Calculated properties

r2SCAN meta-GGA predicts that Y3PtIn3Si2 (P-62m) has a shear modulus μ of 46.2 GPa, an elastic modulus of 118 GPa, a Poisson's coefficient ν of 0.28, a density of 7.34 g/cc, an inverse volume compressibility of 89.4 GPa and a universal anisotropic index of 0.78.